* In-alloyed Cu3Sn (In site fraction 4/10 on the Sn sublattice): r2SCAN meta-GGA (V_compound − V_elements)/V_elements -9.12 %, heat of formation -0.00595 eV/atom, energy relative to competing phases 0.022 eV/atom
* doubly substituted AuSn2 (Au → Ni at 4 of 8 Au sites, Sn → Al at 8 of 16 Sn sites): r2SCAN meta-GGA (remark: it fails the test of stability) (V_compound − V_elements)/V_elements 0.922 %, heat of formation -0.206 eV/atom, energy relative to competing phases 0.19 eV/atom
* doubly substituted Ni3Sn2 (Ni → Co at 2 of 12 Ni sites, Sn → Pb at 2 of 8 Sn sites): r2SCAN meta-GGA (remark: it fails the test of stability) (V_compound − V_elements)/V_elements -14.21 %, heat of formation -0.1101 eV/atom, energy relative to competing phases 0.0892 eV/atom
* CuAl with Sb on 2 of 10 Al sites: r2SCAN meta-GGA (remark: it fails the test of stability) (V_compound − V_elements)/V_elements -3.27 %, heat of formation -0.0962 eV/atom, energy relative to competing phases 0.1442 eV/atom